DFT results

C28H14Cl2N4 in P-1 | r2SCAN+rVV10 | energy separation between the two highest valence bands 1.43 eV
CoCuO3 in R-3 | r2SCAN+U shifted to the HSE06 gap | static refractive index n(0) 3.18 | electronic contribution to the dielectric constant 10.1 | refractive index at 589 nm 4.15 | long-wavelength Δn 0.087 | birefringence (λ = 589 nm) 0.209 | E_onset (direct absorption, α = 1/μm) 2.31 eV
C14H15NO3 in P2_1 | r2SCAN+rVV10 | E_f -0.18 eV per atom
TaNb2WSe8 in Imm2 | r2SCAN+rVV10 | G 27.9 GPa | elastic modulus 69.9 GPa | Poisson's ratio 0.25 | density ρ 7.51 g/cc | bulk modulus −V(∂P/∂V) 35.5 GPa | universal anisotropy index A^U 4.8
Ir7V in Fm-3m, neutral point defect O_i, Ir-rich environment, 32 atoms per supercell | DFT (PBEsol) (remark: doubtful) | formation energy 0.86 eV
SnIn6Mg5 in Immm | r2SCAN meta-GGA | V/N 23.4 Å³/atom
magnesium scandium selenide spinel | r2SCAN meta-GGA | E_f -1.83 eV per atom
fluorite-type SrCl2 in Fm-3m | PBE+D3 | TO phonon wavenumber at the Brillouin zone centre 139 1/cm [measured: zone-centre TO phonon = 141 cm⁻¹ (fluorite, F1u mode, infrared)]
C5H7Br2ClN2O in P2_1/c | HSE06 hybrid DFT | calculated band gap 3.36 eV
Cr2DySi2 in I4/mmm | r2SCAN meta-GGA | ρλ along the worst axis 26.0 ×10⁻¹⁶ Ω m²
Mo2V5Ti in I4/mmm | DFT (PBEsol) | V/N 13.9 Å³/atom
BeAsP in Pna2_1 | HSE06 hybrid DFT | E_f -0.31 eV per atom